Sc3Ru4Sn [Im-3m], spin-orbit: if heavy | Eliashberg theory (on r2SCAN's linear response, with PBEsol's spin-orbit correction) | Tc from the isotropic Eliashberg equations using r2SCAN with any SOC correction applied 0.0 K | anisotropic Eliashberg Tc with the r2SCAN functional (incl. SOC correction, if any) 0.0 K | r2SCAN electron-phonon coupling constant λ including any spin-orbit correction 0.22 | logarithmic average phonon frequency ω_log in r2SCAN, including any spin-orbit correction 18.3 meV | r2SCAN electronic specific heat coefficient γ, including any spin-orbit correction 12.96 mJ/(mol K²) | electron–phonon coupling constant times mean square phonon energy (r2SCAN, including any spin–orbit correction) 91 meV²
Rb3Ag [P21/m], spin-orbit: if heavy | isotropic Eliashberg theory in r2SCAN | Tc from the isotropic Eliashberg equations using r2SCAN with any SOC correction applied 0.0 K